BEEF-vdW run on Rh2Si (Pnma, no. 62) finished: conventional cell volume = 162.7 Å³, number of formula units Z = 4
PBEsol run on SnBi2PbO6 (R3, no. 146) finished: volume of the unit cell (hexagonal axes, 30 atoms) = 469.8 Å³, volume per atom = 15.66 Å³
PET-OMAD-S (machine-learned potential) run on MoHfSi (Pnma, no. 62) finished: unit-cell volume (12 atoms) = 194.3 Å³, volume per atom = 16.19 Å³
r2SCAN run on SrBaHfVO6 (F-43m) finished: volume of the conventional unit cell (Z = 4) = 516.5 Å³